Simulation summary

compound	symmetry	method	remark	result
Fe4Pd5	I4/mmm	r²SCAN	-	magnetic moment per formula unit 14.38 μB
Tl7Te5	C2/m, #12	r²SCAN	-	total spin moment per formula unit 0.00 μB
LuTcB4	Cmmm, #65	r²SCAN	-	total magnetic moment 0.00 μB per formula unit
K3CuZn2As3	P-62m	r²SCAN	-	net magnetisation per formula unit 0.00 μB
BeB2O4	I-42d	r²SCAN	-	total magnetic moment 0.00 μB/formula unit
ThGe2O6	C2/m, #12	r2SCAN+rVV10	-	total magnetic moment per formula unit 0.00 μB
BiGaTe	R-3m, #166	r2SCAN+D4	-	total magnetic moment 0.00 μB/formula unit
Rh8Zn6Te	P4/mmm, #123	r²SCAN	-	net moment per formula unit 0.00 μB
Sc2AlN	P63/mmc, #194	r²SCAN	-	magnetic moment 0.00 μB/formula unit
BaFeH8	P-4	r²SCAN	-	net magnetic moment 0.00 μB/formula unit
Ni9Cu3Zn4N4	Pm-3m, #221	r²SCAN	-	net magnetic moment 0.00 μB per formula unit
InZnVF6	P312, #149	r²SCAN	another spin order may be lower	total magnetic moment 2.00 μB/formula unit
Li2SO4 (lithium sulphate)	I-42d, #122	PBE	-	net magnetic moment 0.00 μB per formula unit
Zr2VTa	R-3m	PBEsol	not the ground state	magnetic moment per formula unit 0.00 μB
CrOCl	Pmmn	r2SCAN+U+rVV10	-	magnetic moment 3.0 μB/formula unit
Mg2Hf5N8	C2/m, #12	r²SCAN	-	magnetic moment 0.00 μB per formula unit
Tl2Ti2V2O11	C2/m	PBE+U	another spin order may be lower	magnetic moment 1.63 μB per formula unit
V3Mn6AlGa2	Immm, #71	r2SCAN+rVV10	doubtful; another spin order may be lower	net magnetisation per formula unit 13.12 μB
Na6Ba2SrTe6	Pnma, #62	r2SCAN+rVV10	-	total magnetic moment per formula unit 0.00 μB
TaVSe5	C2/m	PBEsol	another spin order may be lower	net moment per formula unit 0.55 μB
ThRh3	Pm-3m	HSE06+D3	-	total magnetic moment 0.00 μB/formula unit
MnFe3B4	C2/m, #12	HISS	another spin order may be lower	total spin moment 10.05 μB per formula unit
MoFeNi6	P-6m2, #187	r²SCAN	-	total magnetic moment per formula unit 6.12 μB
Cs2K2OI2	I4/mmm, #139	r²SCAN	-	magnetic moment 0.00 μB/formula unit
U2Ni3Al	P63/mmc, #194	optB86b-vdW	another spin order may be lower	net moment per formula unit 2.11 μB
ZnSnSe2	Pmn21, #31	r2SCAN+rVV10	-	total spin moment per formula unit 0.00 μB
MgFeP	Pnma, #62	r²SCAN	-	net moment per formula unit 0.00 μB
orthorhombic chromium monoboride	-	revPBE+D3	-	net magnetisation per formula unit 0.00 μB
SrCuAs	P63/mmc, #194	HSE06	-	total magnetic moment per formula unit 0.00 μB
LuCrSe3	Pnma, #62	r2SCAN+rVV10	-	magnetic moment per formula unit 3.0 μB
KSn2Se4	Cm, #8	r2SCAN+rVV10	-	magnetic moment 0.00 μB/formula unit
Th2ZnSb2N2	P-4m2, #115	r²SCAN	-	magnetic moment per formula unit 0.00 μB